Q: What does HSE12s give for Mn4Fe3Ni in I4/mmm, #139?
A: The magnetic moment is 3.00 Bohr magnetons per atom.

Task: estimate the r2SCAN+rVV10 result for P4/mmm MnAl(101) on Fm-3m K2Se(111).
Answer: shortest interfacial contact distance 3.36 Å and interface dipole 1.59 eV

Q: What does r2SCAN + spin-orbit coupling give for Ag2MgSnSe4 in I-42m, #121 (remark: The undoped crystal's own electrons and holes change the coefficient by 10 μV/K or more up to 10¹⁸ per cm³ at 600 K and up to 10¹⁹ at 900 K, and the second set's often at heavier doping and lower temperature too. Those values, of which some even have their sign reversed, hang on the gap, and on giving electrons and holes the same relaxation time. r2SCAN usually makes a gap too narrow. HSE06 gives these bands a gap of 0.97 eV)?
A: The intrinsic S at room temperature is -553 μV K⁻¹, the intrinsic S at 600 K is -268 μV K⁻¹ and the intrinsic S at 900 K is -173 μV K⁻¹.

Task: estimate the r2SCAN+rVV10 result for AuI in P4_2/ncm, #138.
Answer: ratio of bulk modulus to shear modulus 2.27, longitudinal wave velocity 1.84 km/s, shear-wave speed cs 0.97 km/s, Debye sound velocity vD 1.08 km/s, θ_Debye 102 K and κ_min 0.21 W/m·K

Task: estimate the WC result for NaFeF3 in Cmcm, #63 (remark: doubtful: it includes the strain energy of another functional's geometry).
Answer: formation enthalpy -2.46 eV atom⁻¹

Q: What does r2SCAN+rVV10 give for K2NaIn3Cl6 in C2/m, #12?
A: The energy above the convex hull is 79 meV/atom, the cohesive energy is 3.14 eV atom⁻¹ and the density ρ is 3.16 g/cm³.

Task: estimate the DFT-r2SCAN result for TlGeClF6 in P1, #1.
Answer: conduction-band density-of-states effective mass 0.58 m_0, CB effective density of states at room temperature 1.1e+19 per cm³, mh 19 m_0, mdh* 22 m_0, effective density of states for holes at room temperature 2.6e+21 per cm³ and splitting of the top two valence bands 0.21 eV

Q: What does r2SCAN with HSE06 band edges give for Li_{Cd} in CdSnF6 in R-3, #148 (remark: further charges may be stable)?
A: The full width at half maximum of the emission band at room temperature for electron capture at charge 0 is 0.87 eV.

Task: estimate the DFT-r2SCAN result for Sc4Ni3Si in Pmm2, #25.
Answer: density of states at the Fermi level 0.89 per eV per atom

Q: What does DFT-r2SCAN give for RbY3F10 in P63mc?
A: The average electron effective mass is 1.20 m_0.

Task: estimate the DFT-r2SCAN result for Ti2NiIr2CuAl2 in P-4m2, #115 (remark: metallic, and in good metals electrons carry most of the heat).
Answer: carrier thermal conductivity at room temperature according to the Wiedemann–Franz law 13 W/m·K, ratio of bulk modulus to shear modulus 2.64, longitudinal wave velocity 5.54 km/s, shear-wave speed cs 2.78 km/s, Debye sound velocity vD 3.11 km/s, θ_Debye 387 K and κ_min 1.1 W/m·K

Q: What does r2SCAN+rVV10 give for Cs2GeI4 in I4/mmm?
A: The calculated smallest valence-to-conduction band separation at the same k-point is 1.04 eV and the calculated band gap with SOC is 0.91 eV.